Formula; Space group; Method; Result
hexagonal CaPtZn; No. 189; r²SCAN; "elastic constant (C11) 118 GPa; elastic constant (C12) 57.0 GPa; elastic constant (C13) 71.6 GPa; elastic constant (C33) 126 GPa; elastic constant (C44) 45.8 GPa"
3R-ZrCl2; R3m; r²SCAN+rVV10; "elastic constant (C11) 145 GPa; elastic constant (C12) 27.9 GPa; elastic constant (C13) 11.7 GPa; elastic constant (C33) 39.8 GPa; elastic constant (C44) 9.1 GPa; elastic constant (C14) 2.2 GPa"
YMgInSn; Pmmm; r²SCAN; "elastic constant (C44) 35.6 GPa; elastic constant (C55) 27.6 GPa; elastic constant (C66) 33.8 GPa"
triclinic SrCr2(P2O7)2; No. 2; r²SCAN+U; "elastic constant (C24) 14.9 GPa; elastic constant (C25) 19.9 GPa; elastic constant (C26) -11.0 GPa; elastic constant (C34) -11.5 GPa; elastic constant (C35) -2.7 GPa; elastic constant (C36) -20.5 GPa"
monoclinic CaScAlSiO6; No. 5; r²SCAN; "elastic constant (C44) 75.9 GPa; elastic constant (C55) 47.7 GPa; elastic constant (C66) 80.9 GPa; elastic constant (C15) 19.9 GPa; elastic constant (C25) 16.5 GPa; elastic constant (C35) 31.6 GPa"
monoclinic Fe2ZrF8; No. 12; r²SCAN+U; "elastic constant (C44) 15.9 GPa; elastic constant (C55) 12.1 GPa; elastic constant (C66) 10.8 GPa; elastic constant (C15) -25.0 GPa; elastic constant (C25) -3.6 GPa; elastic constant (C35) -11.7 GPa"
γ-copper molybdate; No. 2; r²SCAN; "elastic constant (C45) 10.1 GPa; elastic constant (C46) 4.0 GPa; elastic constant (C56) 12.0 GPa"
triclinic Sm(IO3)3·2H2O; No. 2; r²SCAN+rVV10; "elastic constant (C44) 17.8 GPa; elastic constant (C55) 12.9 GPa; elastic constant (C66) 21.8 GPa; elastic constant (C14) 2.5 GPa; elastic constant (C15) -4.2 GPa; elastic constant (C16) 5.0 GPa"
monoclinic CoIr6Pt; No. 12; r²SCAN; "elastic constant (C44) 222 GPa; elastic constant (C55) 175 GPa; elastic constant (C66) 222 GPa; elastic constant (C15) -38.8 GPa; elastic constant (C25) 4.7 GPa; elastic constant (C35) 39.0 GPa"
orthorhombic Mo3MnB3; No. 63; r²SCAN; "elastic constant (C11) 474 GPa; elastic constant (C12) 185 GPa; elastic constant (C13) 176 GPa; elastic constant (C22) 497 GPa; elastic constant (C23) 188 GPa; elastic constant (C33) 484 GPa"
triclinic KSmHP3O10; No. 2; r²SCAN; "elastic constant (C11) 118 GPa; elastic constant (C12) 26.3 GPa; elastic constant (C13) 25.4 GPa; elastic constant (C22) 65.3 GPa; elastic constant (C23) 23.2 GPa; elastic constant (C33) 76.6 GPa"
orthorhombic CaPtIn; No. 62; r²SCAN; "elastic constant (C44) 45.2 GPa; elastic constant (C55) 26.1 GPa; elastic constant (C66) 30.3 GPa"
Nb3V3N; Fd-3m; r²SCAN; "elastic constant (C11) 353 GPa; elastic constant (C12) 155 GPa; elastic constant (C44) 90.4 GPa"
monoclinic TlCuTc2O8; No. 12; r²SCAN; elastic constant (C46) 2.9 GPa
monoclinic ZnMoF5; No. 14; r²SCAN+U; "elastic constant (C11) 23.2 GPa; elastic constant (C12) 20.5 GPa; elastic constant (C13) -4.9 GPa; elastic constant (C22) 77.7 GPa; elastic constant (C23) 7.3 GPa; elastic constant (C33) 60.7 GPa"
tetragonal YMg2Cu4; No. 139; r²SCAN; "elastic constant (C11) 145 GPa; elastic constant (C12) 76.0 GPa; elastic constant (C13) 45.2 GPa; elastic constant (C33) 129 GPa; elastic constant (C44) 15.0 GPa; elastic constant (C66) 37.9 GPa"